According to SCAN+rVV10, Ti2SiAsTe2 (P-4m2) has a unit cell volume of 125.1 Å³, a number of formula units Z of 1 and a volume per atom of 20.85 Å³. At the HSE06 level, IrV5 (Cmmm) shows a unit cell volume of 156.4 Å³, a number of atoms in the cell of 12 and a volume per atom of 13.03 Å³. According to SevenNet-l3i5 (machine-learned potential), BaSrHfNbO6 (F-43m) has a unit cell volume of 570.9 Å³ and a number of atoms in the cell of 40. According to PBEsol, α-quartz BeF2 (P3_121) has a unit cell volume of 103.5 Å³ and a number of atoms in the cell of 9. At the BEEF-vdW level, PtCoW2 (Pmm2) shows a unit cell volume (Z = 1) of 58.23 Å³. According to TM, AlNb4C2P (P-6m2) has a unit cell volume of 111.6 Å³ and a number of formula units Z of 1. At the SevenNet-l3i5 (machine-learned potential) level, BaNiSn3 (I4mm) shows a unit cell volume of 262.1 Å³, a number of atoms in the cell of 10 and a volume per atom of 26.21 Å³. According to r2SCAN, Zn2Au4YCa (P4/mmm) has a unit cell volume (Z = 1) of 156.2 Å³. According to PBE, PbSnO2 (R3m) has a unit cell volume (hexagonal axes) of 229.4 Å³ and a number of formula units Z of 3. At the MS1 level, AlMo6Ge (Pm-3) shows a unit cell volume (Z = 1) of 120.0 Å³. At the PBEsol level, BiGaTeO6 (P312) shows a unit cell volume (9 atoms) of 115.8 Å³. According to HSE06, SrZrNi2 (P4/mmm) has a unit cell volume (Z = 1) of 79.05 Å³. According to PBEsol, SnNiRhHf (F-43m) has a unit cell volume (16 atoms) of 253.7 Å³. At the r²SCAN+rVV10 level, K2PtN3O6Cl3 (P2_1/m) shows a unit cell volume (30 atoms) of 514.8 Å³. According to r2SCAN, famatinite Cu3SbS4 has a unit cell volume (16 atoms) of 309.8 Å³. At the PBEsol level, AlPt (R-3m) shows a unit cell volume (hexagonal axes) of 88.07 Å³, a number of atoms in the cell of 6 and a volume per atom of 14.68 Å³.